Calculations on strontium carbonate [R3m] with DFT-HSE06 yield a unit cell volume (hexagonal axes) of 197.1 Å³ and a number of atoms in the cell of 15.
With MACE-MPA-0 (machine-learned potential), we obtain for CdZnO2 [P4/mmm] a unit cell volume of 48.23 Å³ and a number of formula units Z of 1.
With DFT-r2SCAN, we obtain for Co3 Ge3 Zr1 [I4/mmm] a unit cell volume of 388.4 Å³ and a number of formula units Z of 4.
With MS2, we obtain for Cs1 K1 [P4/mmm] (remark: doubtful: it relaxed to a cell whose proportions differ from the given one's by over 8%) a volume of the unit cell of 192.1 Å³, a number of formula units Z of 1 and a volume per atom of 96.07 Å³.
Calculations on Ba1 Ga2 Mg1 Zn1 [I-4m2] with DFT-r2SCAN yield a unit cell volume (Z = 2) of 237.0 Å³.
With DFT-r2SCAN, we obtain for B2 PtAl [Pm-3m] a cell volume V of 28.81 Å³ and a number of atoms in the cell of 2.
With DFT-r2SCAN, we obtain for Al3 Co1 Ge1 Sc3 Si1 [P-6] a unit cell volume of 149.3 Å³ and a number of formula units Z of 1.
Calculations on Co2 Mo4 Ni1 Ru1 [Pmm2] with SevenNet-0 (machine-learned potential) yield a conventional cell volume (16 atoms) of 216.6 Å³.
With DFT-r2SCAN, we obtain for Li4 Si1 Zn1 [P6/mmm] a unit cell volume (6 atoms) of 84.48 Å³.
Calculations on Ir1 Ni3 Si4 [Pm] with DFT-PBE yield a conventional cell volume (Z = 1) of 103.1 Å³.
With DFT-PBEsol, we obtain for La1 Pt1 Ru1 Si2 [P4/nmm] a unit cell volume of 175.0 Å³ and a number of formula units Z of 2.
Calculations on Al4 Fe1 Tb1 [P21/m] with DFT-r2SCAN yield a unit-cell volume of 208.6 Å³ and a number of atoms in the cell of 12.
Calculations on Ba1 Hf1 N7 O3 Ti7 [I4/mmm] with DFT-r2SCAN yield a cell volume of 842.8 Å³ and a number of formula units Z of 4.
Calculations on Hf2 Mg1 N5 Ta1 [Cm] with r²SCAN+rVV10 yield a volume of the unit cell of 227.3 Å³, a number of formula units Z of 2 and a volume per atom of 12.63 Å³.
With MACE-MPA-0 (machine-learned potential), we obtain for MnFePtNi9 [P3m1] a unit-cell volume (Z = 1) of 139.6 Å³ and a volume per atom of 11.64 Å³.
With r²SCAN+rVV10, we obtain for Cs1 Mg1 Pu1 Se3 [Cmcm] a cell volume V (24 atoms) of 770.6 Å³.
Calculations on lead(II) tellurite [R3m] with DFT-HSE06 yield a volume of the conventional unit cell (hexagonal axes, 15 atoms) of 308.7 Å³ and a volume per atom of 20.58 Å³.
Calculations on Cd1 Hg1 S2 Te8 Zn8 [Cm] with DFT-r2SCAN yield a unit-cell volume of 1118 Å³, a number of formula units Z of 2 and a volume per atom of 27.96 Å³.
With DFT-PBEsol, we obtain for Al2 Ga1 In1 P4 [Pm] a unit-cell volume of 343.7 Å³ and a number of formula units Z of 2.
With rVV10, we obtain for Cu2ZrS3 [P21/m] a volume of the conventional unit cell of 236.4 Å³ and a number of atoms in the cell of 12.
Calculations on CdI2-type hafnium(IV) telluride with DFT-r2SCAN yield a unit cell volume (Z = 1) of 97.59 Å³.
Calculations on K1 Na3 Te2 [P-4m2] with DFT (LDA) yield a cell volume of 198.0 Å³ and a number of formula units Z of 1.
Calculations on Ge1 Mo1 Si7 W3 [Cm] with DFT-PBEsol yield a unit-cell volume (24 atoms) of 325.2 Å³.
Calculations on Cu1 Ge4 O12 Tb2 [P-1] with DFT-r2SCAN yield a cell volume of 252.3 Å³, a number of formula units Z of 1 and a volume per atom of 13.28 Å³.